We ran rev-vdW-DF2 on ReSSe in F-43m, cubic and found that its volume of the conventional unit cell is 913.2 Å³ and its number of formula units Z is 16. When Ag2CdPbTe4 in I-42m, tetragonal is calculated with PET-OMat-S (machine-learned potential), the unit-cell volume (16 atoms) is 571.9 Å³ and the volume per atom is 35.74 Å³. We ran SevenNet-0 (machine-learned potential) on spinel Sc2MnS4 and found that its unit cell volume is 1196 Å³, its number of atoms in the cell is 56 and its volume per atom is 21.36 Å³. We ran r2SCAN+D3(BJ)-ATM+SOC on WZrSi2 in Imm2, orthorhombic and found that its cell volume V (Z = 2) is 131.0 Å³. When MgSnF6 in R-3 is calculated with DFT-r2SCAN, the cell volume V (hexagonal axes, 24 atoms) is 320.9 Å³. We ran rev-vdW-DF2 on VWSSe3 in P3m1, trigonal and found that its unit cell volume (Z = 1) is 115.9 Å³. When lithium nitride hydride in I41/a, tetragonal is calculated with DFT-HSE06, the conventional cell volume is 227.3 Å³ and the number of formula units Z is 4. When Na3LiO4 in Amm2, orthorhombic is calculated with DFT-r2SCAN (remark: doubtful: it relaxed to a cell whose proportions differ from the given one's by over 8%), the unit cell volume is 212.3 Å³, the number of atoms in the cell is 16 and the volume per atom is 13.27 Å³. We ran LAK on Hf4Rh4Sb3As in P-43m, cubic and found that its unit cell volume is 247.8 Å³ and its number of atoms in the cell is 12. We ran rev-vdW-DF2 on In2ClI in Amm2, orthorhombic and found that its cell volume V is 269.5 Å³ and its number of atoms in the cell is 8. When K2ZnHfSeS3 in Cm is calculated with DFT-r2SCAN, the volume of the conventional unit cell is 383.4 Å³ and the number of formula units Z is 2. We ran r2SCAN+U on BiCdFeO4 in Cmcm and found that its unit cell volume (Z = 4) is 413.6 Å³.